DFT results

With r2SCAN meta-GGA, we obtain for KHC₃O₂ [P2₁/c] a highest phonon frequency ω_max of 3121 cm⁻¹, a DOS-weighted average phonon frequency ωav of 761 cm⁻¹, a Debye temperature θD from the average phonon frequency of 1461 K, a widest gap in the phonon density of states of 1471 cm⁻¹, a zero-point energy correction of 141.6 meV per atom and a specific heat capacity at constant volume cV (T = 298 K) of 0.866 kJ/(kg K).
With r2SCAN meta-GGA, we obtain for Cu₉BaGe₄ [I4/mcm] a main component Vzz of the EFG tensor at Ba of -2.12 ×10²¹ V/m², a η of the EFG at Ba of 0.00, a magnitude of CQ(Ba) of 12.1 MHz, a highest pure quadrupole resonance frequency of barium of 6.05 MHz, a main component Vzz of the EFG tensor at Ge of 6.35 ×10²¹ V/m² and a η of the EFG at Ge of 0.44.
Calculations on a-Ga₁₅Sb₁₃Te₇₂ with r2SCAN+rVV10 (remark: a learned potential made the glass; this method failed its lab check; its conductivities tend to be low) yield an Allen–Feldman thermal conductivity κAF at T = 600 K of 0.142 W/m·K.
With HSE06+BSE, we obtain for alpha-TeO₂ [P4₁2₁2] an electron–hole binding energy of the lowest direct excitonic state of 0.418 eV and a 589 nm refractive index with excitonic contributions included of 2.521. Experiment gives it a refractive index of 2.26 (at 633 nm).
Calculations on C₅H₁₁NO [P2₁/c] with r2SCAN+rVV10 yield an energy separation between the two highest valence bands of 0.00 eV.
With r2SCAN+rVV10, we obtain for UPaRb₂Te₄ [P2/m] a g(EF) of 0.29 per eV per atom.
With PET-OMat-S (machine-learned potential), we obtain for TiPtNi2 [P4/mmm] a C44 of 138.0 GPa, an isotropic Poisson ratio (VRH) of 0.290, an isotropic aggregate VP of 5.540 km s⁻¹, a polycrystalline transverse sound velocity of 3.011 km s⁻¹ and a Debye temperature from elastic constants of 425.8 K.
Calculations on tetragonal ZnGeP₂(110)/tetragonal AgGaS₂(110) with r2SCAN+rVV10 yield a work of separation W_sep of 0.88 J m⁻², a shortest cross-interface distance d_min of 2.12 Å and a dipole at the interface of -0.05 eV.
Calculations on AgCuPt₂ [R3m] with r2SCAN meta-GGA yield a N_5d(EF) of Pt in states/(eV·Pt atom) of 0.51, a N_3d(EF) of Cu in states/(eV·Cu atom) of 0.14 and a N_4d(EF) of Ag in states/(eV·Ag atom) of 0.034.
With HSE06 hybrid DFT, we obtain for Se on the F site (SeF) in AgBaSeF [P4/nmm] (remark: further charges may be stable) an E(0/−) - E_VBM of 0.56 eV and an E_CBM - E(0/−) of 1.70 eV.
With r2SCAN meta-GGA, we obtain for KNbO3 [Amm2] a density of 4.59 g/cm^3, an energy relative to the most stable decomposition products of -65 meV per atom and an E_coh of 5.94 eV/atom. When KNbO3 (Amm2) is measured, the density is 4.62 g/cm³ (distorted perovskite).
With G0W0+BSE, we obtain for PtMgO₃ [P6₃22] a spectral position of the lowest-energy bright exciton of 3.488 eV.